Calculated properties

| formula | space group | case | functional | remark | result |
|---|---|---|---|---|---|
| CsMn2P2 | I4/mmm | - | r²SCAN | - | shear modulus 23.3 GPa; Young's modulus 55.8 GPa; Poisson ratio 0.20; density 4.16 g/cm³; hydrostatic bulk modulus 30.2 GPa; universal anisotropy index 0.62 |
| V3Zn2N | P4132 | - | r²SCAN | metallic, and in good metals electrons carry most of the heat | bulk over shear modulus 1.54; longitudinal sound speed 7.41 km/s; transverse sound speed 4.37 km/s; mean sound speed 4.84 km/s; Debye temperature 637 K; minimum lattice thermal conductivity 1.8 W/(m K) |
| V2MoAl | Ama2 | - | r²SCAN | - | elastic constant (C11) 326 GPa; elastic constant (C12) 127 GPa; elastic constant (C13) 105 GPa; elastic constant (C22) 280 GPa; elastic constant (C23) 173 GPa; elastic constant (C33) 277 GPa |
| crystalline HfMoN2 deposited on amorphous HfO2, interfacial oxygen 2 nm⁻² | - | - | r2SCAN with HSE06 band edges | a learned potential made the glass; doubtful | hole barrier 3.834 eV |
| ScCu5Ga7 | Imm2 | - | r²SCAN | - | electrons per atom (filled shells, Ga 4p) 2.4; band centre from the Fermi level (filled shells, Ga 4p) -4.31 eV |
| CaBr2 (010) (Pnnm)/CdTe (100) (F-43m) interface | - | - | r2SCAN+rVV10 | - | work of separation 0.46 J/m²; shortest distance across 2.84 Å; interface dipole -0.45 eV |
| PuP2S6 | P42/m | - | r2SCAN+rVV10 | - | formation energy -0.81 eV/atom |
| CsYFe2Cl8 | P-1 | - | HSE | - | theoretical least direct gap 3.72 eV |
| Ti2Sn | I4/mmm | +1.2% shear strain between [001] and [100] | DFT-LDA | - | density of states within about 0.2 eV of the Fermi level 1.008 states/eV per atom; mean Fermi velocity 1.960 10⁵ m/s; energy relative to the unstrained cell 0.766 meV/atom; shear stress 1.191 GPa |
| HfPd2Co | P4/mmm | - | MS2 | - | formation energy -0.64 eV/atom |
| Ca2IrAl3 | P63/mmc | - | r²SCAN | - | field gradient Vzz (Ca) 2.64 ×10²¹ V/m²; field gradient's asymmetry (Ca) 0.00; quadrupole coupling size (Ca) 2.60 MHz; highest NQR line (Ca) 0.558 MHz; field gradient Vzz (Al) -2.48 ×10²¹ V/m²; field gradient's asymmetry (Al) 0.42 |
| Mn22GeC6 | P-1 | - | r²SCAN | - | field gradient Vzz (Ge) 1.38 ×10²¹ V/m²; field gradient's asymmetry (Ge) 0.66; quadrupole coupling size (Ge) 6.54 MHz; highest NQR line (Ge) 1.05 MHz |
| double perovskite La2CoPtO6 | - | - | r2SCAN+U | - | volume 12.6 Å³/atom |
| V2SiO4 | Fd-3m | - | r2SCAN+U | - | bulk modulus 204 GPa |
| TaC (100)/1L GaTe contact | - | - | r2SCAN+rVV10 | - | unrelaxed work of separation 0.519 J/m²; spacing 3.23 Å; work function of the contact 3.62 eV; change of vacuum level on adding the sheet 0.237 eV |
| BiTiNbO6 | P1 | holes | HSE06+SOC | - | Seebeck coefficient at 600 K (doping 1e+18 per cm³) 730 μV/K; Seebeck coefficient at 600 K (doping 1e+19 per cm³) 532 μV/K; Seebeck coefficient at 600 K (doping 1e+20 per cm³) 333 μV/K; Seebeck coefficient at 600 K (doping 1e+21 per cm³) 136 μV/K |
| FePt2O6 | P-31m | - | r²SCAN | - | shear modulus 79.5 GPa; Young's modulus 210 GPa; Poisson ratio 0.32; density 9.38 g/cm³; hydrostatic bulk modulus 184 GPa; universal anisotropy index 0.76 |
| ordered Bi2Te1.5S1.5 | R3m | - | r2SCAN+D4 | - | density 7.14 g/cm³; energy above competing phases 14 meV/atom |
| YZn3 | Cmcm | - | r²SCAN | - | absorption of a small sphere in water (400 to 700 nm) 15 μm²/μm³; absorption of a small sphere in water (700 to 1350 nm) 5.3 μm²/μm³ |
| ZrVAl | Imma | - | r2SCAN+SOC | - | spin magnetisation 0.07 T |
| AgZn4In | F-43m | - | r²SCAN | - | formation energy 0.04 eV/atom |
| TaVW | P4/nmm | (210) surface plane | r²SCAN | - | surface energy 3.08 J/m2 |
| AlB3P2Sb2 | Cmm2 | at 3 gigapascals | PET-MAD-S 1.6 (machine-learned potential) | - | lowest optical phonon at the zone centre (negative if imaginary) 94.86 cm⁻¹ |
| ScN (100) (Fm-3m)/Zn3Mo2O9 (10-2) (P21/m) heterostructure | - | - | r2SCAN+rVV10 with HSE06 band edges | - | valence offset (film less substrate) 2.12 eV; conduction offset (film less substrate) -1.36 eV |